PBEsol predicts that AlB2N3 in Cmc21 has a unit-cell volume of 172.7 Å³, a number of atoms in the cell of 24 and a volume per atom of 7.196 Å³. GFN1-xTB (tight binding) predicts that orthorhombic AlB₅N₆ in Amm2 (remark: doubtful: it relaxed to a cell whose proportions differ from the given one's by over 8%) has a unit-cell volume (24 atoms) of 262.5 Å³ and a volume per atom of 10.94 Å³. r2SCAN predicts that tetragonal Y₂BeB₂O₇ in P4̄2₁m has a unit-cell volume (24 atoms) of 232.1 Å³. PBEsol gives cubic ordered Zn₀.₇₅Cd₀.₂₅S in P4̄3m a unit-cell volume of 163.7 Å³, a number of atoms in the cell of 8 and a volume per atom of 20.46 Å³.